AFQMC gives CsNa2CuO2 in I4/mmm a cohesive energy Ec of 3.240 eV per atom.

HSE06 predicts that interstitial N in Hf2ON2 in I4/mmm, tetragonal (remark: further charges may be stable) has a trap level Et − Ev (3+/1+) of 0.40 eV, a trap depth Ec − Et (3+/1+) of 2.62 eV, a trap level Et − Ev (1+/0) of 0.68 eV, a trap depth Ec − Et (1+/0) of 2.35 eV, a trap level Et − Ev (0/1-) of 1.49 eV and a trap depth Ec − Et (0/1-) of 1.53 eV.

r2SCAN+rVV10 gives Sc6GeTe4S in C2/m, monoclinic an E_form of -1.44 eV per atom.

r2SCAN gives Zr4Co2In3Sn2 in P2/m a NN Co–Co separation of 2.61 Å, a shortest Zr–Co bond length of 2.66 Å, a shortest Co–Sn bond length of 2.68 Å, a shortest Co–In bond length of 2.87 Å and a shortest In–Sn bond length of 2.97 Å.

r2SCAN predicts that Zn3PI3 in Pm, monoclinic (-2.4% uniaxial deformation along [100]) has an E_strain of 3.470 meV per atom and an axial stress under uniaxial loading (tensile positive) of -1.553 GPa.

r2SCAN predicts that TiNi2Si3 in R3m (at 4.5 GPa) has an atomic volume of 13.3 Å³ per atom.

PET-OMat-S (machine-learned potential) gives Heusler ScCo2Sn (+3% biaxial strain parallel to (001)) a lowest zone-centre optic mode frequency (negative when imaginary) of 168.9 1/cm.

r2SCAN+rVV10 with HSE06 band edges gives P42/nmc HgI2(001) on Fm-3m RaF2(110) a valence band discontinuity ΔEv (positive if higher in the film) of 3.15 eV and a conduction band discontinuity ΔEc (positive if higher in the film) of -2.89 eV.

r2SCAN gives a neutral S-site vacancy in Ta3S2 in Aem2, orthorhombic (8d site (0.17, 0.04, 0.88), S-rich conditions) an unrelaxed defect formation energy of 3.65 eV and a net moment change of 0.0 μ_B.

r2SCAN+rVV10 with HSE06 band edges predicts that AcBr3(10-10) on a FeSi2(010) substrate has a valence band discontinuity ΔEv (positive if higher in the film) of -2.43 eV and a conduction band discontinuity ΔEc (positive if higher in the film) of 0.87 eV.

HSE06 predicts that Ga substituting for Ge (site 2 of 3) in Ge3Zr2TiO9 in P3, trigonal (1 out of 9) has a cell length a of 5.685 Å, a lattice parameter c of 7.276 Å, a mean distance between the dopant and its 3 nearest neighbours of 1.977 Å and a change in cell volume per atom of 0.123 %.

HSE06 gives p-type conduction in TbRhSi3 in I4mm, tetragonal a Seebeck coefficient at 900 K and a carrier concentration of 1e+18 cm⁻³ of 4 μV K⁻¹, a Seebeck coefficient at 900 K and a carrier concentration of 1e+19 cm⁻³ of 4 μV K⁻¹, a Seebeck coefficient at 900 K and a carrier concentration of 1e+20 cm⁻³ of 4 μV K⁻¹ and a Seebeck coefficient at 900 K and a carrier concentration of 1e+21 cm⁻³ of 3 μV K⁻¹.

r2SCAN predicts that Mg2Pd5SnSi2 in P4/mbm, tetragonal has a reflectivity (450 nm) of 47 %, a reflectivity (550 nm) of 58 %, a reflectivity (633 nm) of 63 % and a reflectivity (650 nm) of 63 %.

HSE06 gives P vacancy in MgCdSi2P4 in I-4 a trap level Et − Ev (3+/2+) of 0.37 eV, a trap depth Ec − Et (3+/2+) of 1.75 eV, a trap level Et − Ev (2+/1+) of 0.37 eV, a trap depth Ec − Et (2+/1+) of 1.74 eV, a trap level Et − Ev (1+/0) of 1.03 eV and a trap depth Ec − Et (1+/0) of 1.08 eV.

r2SCAN gives KAgSe in P63/mmc, hexagonal a band gap Eg neglecting spin-orbit coupling (r2SCAN) of 0.62 eV.

r2SCAN gives CaNiRh2C in P4/mmm, tetragonal an average QTAIM atomic volume of Ca of 11.2 Å³, an average QTAIM atomic volume of Ni of 12.6 Å³, an average QTAIM atomic volume of Rh of 17.4 Å³ and an average QTAIM atomic volume of C of 8.2 Å³.

r2SCAN+SOC gives p-type conduction in orthorhombic K3SbS4 a maximum power factor divided by relaxation time at 300 K of 12 ×10¹⁰ W/(m K² s), a maximum power factor divided by relaxation time at 600 K of 19 ×10¹⁰ W/(m K² s) and a maximum power factor divided by relaxation time at 900 K of 21 ×10¹⁰ W/(m K² s).

r2SCAN with HSE06 band edges predicts that Cu2O3 in Fdd2 has a Fermi-level limit for hole doping measured upward from the top of the valence band of 1.01 eV and an n-type Fermi-level limit below the conduction band edge of -1.40 eV.

r2SCAN+U+rVV10 predicts that Ni(HSeO3)2·4H2O in C2/c, monoclinic has a me* (⊥ bc) of 5.7 m_0, an electron effective mass along b of 13 m_0 and an effective electron mass in the c direction of 33 m_0.

HSE06 predicts that Cd3SnTe4 in I-42m, tetragonal (remark: doubtful: it includes the strain energy of another functional's geometry) has an E_form of -0.41 eV per atom.

r2SCAN predicts that La2SiO4(CN2) in P21/c (at 300 K) has a frequency ω at which the normalized cumulative κL reaches 50% of 56 1/cm and a frequency ω at which the normalized cumulative κL reaches 90% of 287 1/cm.

r2SCAN predicts that an Al2SiO(110) slab in I-42d, tetragonal (terminated by Al over Al) has a work function of 4.11 eV.

r2SCAN predicts that Cs2Te5 in C2/m, monoclinic has a mass per unit volume of 4.90 g/cm³, a ΔE vs. competing phases of -15 meV per atom and a cohesive energy Ec of 2.50 eV per atom.

r2SCAN+U predicts that Na2NiGaF7 in Imma has a bulk modulus B0 of 69 GPa.

r2SCAN+rVV10 gives Na3La2TmTe6 in C2/m, monoclinic (remark: 4f levels left out) a computed minimum vertical gap between the valence and conduction bands of 2.07 eV, a computed band gap with SOC of 1.49 eV and a computed direct gap Eg,dir with spin-orbit coupling included of 1.97 eV.

r2SCAN predicts that a Mg7SiN6(112) slab in Ibam, orthorhombic has an E_vac − E_VBM of 3.49 eV.

HSE06 gives Mo3Se2S2 in P1, triclinic a highest Mo on-site moment magnitude within atom-centered spheres of 0.47 μ_B.

r2SCAN predicts that CrFe2AlB4 in Pmmm, orthorhombic has a B 2p electron count per atom (filled states) of 2.6 and a band center ε_2p − EF of occupied B states of -6.14 eV.

r2SCANh gives Ba(BrO3)2 in Fdd2, orthorhombic a computed bandgap of 6.00 eV.

r2SCAN+rVV10 gives C6H4BO2Cl in C2/c, monoclinic a B/G of 2.56, a compressional wave velocity of 3.24 km/s, a transverse acoustic velocity of 1.64 km/s, a Debye velocity of 1.84 km/s, a Debye temperature TD of 247 K and a κL,min of 0.74 W/m·K.

revPBE gives MgTe2O5 in Pbcn, orthorhombic an E_form of -1.34 eV per atom.

r2SCAN predicts that CoBe5 in F-43m, cubic has a Co 3d electron count per atom (filled states) of 7.9 and a band center ε_3d − EF of occupied Co states of -1.29 eV.